Computed values

Calculations on Rb2TcCl6 (I4/mmm) with r²SCAN+rVV10 yield a mean field temperature of 20 K, a Curie Weiss temperature of -58 K, a magnon bandwidth of 6.7 meV, a fastest magnon speed of 5.0 km/s and a slowest magnon speed of 0.40 km/s.
With r2SCAN, we obtain for Ag2ScF6 (Pnnm) a mean field temperature of 161 K, a Curie Weiss temperature of 161 K and a magnon bandwidth of 342 meV.